Simulation summary

formula & space group & case & functional & result \\
\hline
rhombohedral Tl$_2$MgBaCl$_6$ & R$\bar{3}$, no. 148 & - & HSE06 & lowest optical phonon frequency at Γ (imaginary shown as negative) 36.04 cm-1 \\
HgBe3S2Se2 & Pmm2 & - & PET-OMat-S (machine-learned potential) & lowest optical phonon frequency at Γ (imaginary shown as negative) 33.35 cm-1 \\
antiperovskite CuCo$_3$N & - & - & HSE06 & lowest optical phonon frequency at Γ (imaginary shown as negative) 162.3 cm-1 \\
cubic Ru$_4$ZrMg & F$\bar{4}$3m, no. 216 & on the lattice of MgZrCo4 & HSE06 & lowest optical phonon frequency at Γ (imaginary shown as negative) 104.6 cm-1 \\
half-Heusler IrTiSb & - & at 2 GPa & HSE06 & lowest optical phonon frequency at Γ (imaginary shown as negative) 203.4 cm-1 \\
Ti2CuIn & P4/mmm & - & r2SCAN & lowest optical phonon frequency at Γ (imaginary shown as negative) 119.1 cm-1 \\
tetragonal V$_4$NbZr$_3$Ge$_4$ & I4mm, no. 107 & - & r2SCAN & lowest optical phonon frequency at Γ (imaginary shown as negative) 113.3 cm-1 \\
Cu2InGaS4 & I-4 & +0.75% uniaxial strain along [110] & PBEsol & lowest optical phonon frequency at Γ (imaginary shown as negative) 75.61 cm-1 \\
A15 RhNb$_3$ & - & +1% uniaxial strain along [110] & PBEsol & lowest optical phonon frequency at Γ (imaginary shown as negative) 105.2 cm-1 \\
tetragonal ZnIn$_3$Ca & I4mm, no. 107 & - & PBEsol & lowest optical phonon frequency at Γ (imaginary shown as negative) 48.20 cm-1; phonon-limited basal-plane resistivity at 300 K 9.774 μΩ·cm; c-axis resistivity due to electron-phonon scattering at 300 K 40.73 μΩ·cm; electron-phonon coupling constant λ 0.275; electron mean free path at 300 K 17.59 nm \\
SrPbP & P4/nmm & at 4.5 GPa & PET-MAD-S 1.6 (machine-learned potential) & lowest optical phonon frequency at Γ (imaginary shown as negative) 27.60 cm-1 \\
TiCo2Ge & Fm-3m & -1% biaxial strain in the (110) plane & r2SCAN & lowest optical phonon frequency at Γ (imaginary shown as negative) 216.1 cm-1 \\
tetragonal indium phosphide (InP) & I4/m, no. 87 & at 1 GPa & PBEsol & lowest optical phonon frequency at Γ (imaginary shown as negative) 41.79 cm-1 \\
monoclinic Cd$_3$PBrI$_2$ & Pm, no. 6 & on the lattice of Cd3PClI2 & PBEsol & lowest optical phonon frequency at Γ (imaginary shown as negative) 23.24 cm-1 \\
monoclinic CuAg$_2$SiSSe$_3$ & Cm, no. 8 & on the lattice of Ag2CdSiSSe3 & PET-OMat-S (machine-learned potential) & lowest optical phonon frequency at Γ (imaginary shown as negative) 46.89 cm-1 \\
rhombohedral PbAl$_2$BaO$_6$ & R$\bar{3}$, no. 148 & - & HISS & lowest optical phonon frequency at Γ (imaginary shown as negative) 72.41 cm-1 \\